formula	symmetry	theory	result
InGaN₂	R3m	DFT-LDA	unit-cell volume (hexagonal axes) 313.7 Å³; number of formula units Z 6
TaSnPt₂Te₈	P2/m	rev-vdW-DF2	cell volume 333.6 Å³; number of formula units Z 1
HfAu₂	I4/mmm	r²SCANh	cell volume (Z = 2) 109.6 Å³
germanium monoxide	Fm3̄m	DFT (PBEsol)	cell volume 103.7 Å³; number of atoms in the cell 8
SrCu₂O₂	I4₁/amd	r²SCANh	volume of the conventional unit cell (20 atoms) 291.0 Å³
B2 YAu	-	r2SCAN meta-GGA	conventional cell volume (2 atoms) 46.08 Å³; volume per atom 23.04 Å³
Zr₅AgIn₃	P6₃/mcm	r2SCAN meta-GGA	volume of the conventional unit cell 395.1 Å³; number of formula units Z 2; volume per atom 21.95 Å³
GeSi₂	C2/m	Tersoff (force field)	unit-cell volume (24 atoms) 500.3 Å³
Ti13W2O32	C2	r²SCAN+rVV10	cell volume (94 atoms) 1088 Å³; volume per atom 11.57 Å³
rock salt zinc oxide	Fm3̄m	PBEsol+D3(BJ)	volume of the unit cell (Z = 4) 76.07 Å³
Ag₂ScBO₄	I4̄	DFT (PBEsol)	volume of the conventional unit cell (16 atoms) 190.0 Å³
IrNi₅	Amm2	r2SCAN meta-GGA	unit-cell volume (12 atoms) 136.1 Å³
Sr₂SCl₂	P3̄m1	r²SCAN+rVV10	volume of the unit cell 140.8 Å³; number of atoms in the cell 5
Pt4Ag	C2/m	EAM (force field)	unit cell volume 152.3 Å³; number of atoms in the cell 10
Ba₅Ta₂O₁₀	Pm	r2SCAN meta-GGA	volume of the unit cell (17 atoms) 293.2 Å³; volume per atom 17.25 Å³
Be₂PoTe	R3m	r²SCAN+rVV10	unit cell volume (hexagonal axes, Z = 3) 283.9 Å³
Na4AgCl5	Immm	PET-OMat-S (machine-learned potential)	unit cell volume (20 atoms) 457.1 Å³; volume per atom 22.86 Å³
CdTiTeO₆	P3̄1c	r2SCAN meta-GGA	volume of the unit cell 222.5 Å³; number of atoms in the cell 18
calcium hexafluorotitanate	Fm3̄m	r2SCAN meta-GGA	cell volume V 559.8 Å³; number of atoms in the cell 32
RbYS₂	P3̄m1	HSE06 hybrid DFT	unit-cell volume (Z = 1) 110.5 Å³
MgZnS2	I-42d	DFT (PBEsol)	cell volume 333.5 Å³; number of atoms in the cell 16
CrOF	Pmmn	r²SCAN+U+rVV10	volume of the conventional unit cell (6 atoms) 64.20 Å³
TaAl	P4/nmm	WC	volume of the unit cell (4 atoms) 68.42 Å³; volume per atom 17.11 Å³
HfZrTi₂O₈	I4̄	SevenNet-0 (machine-learned potential)	cell volume V 261.2 Å³; number of atoms in the cell 24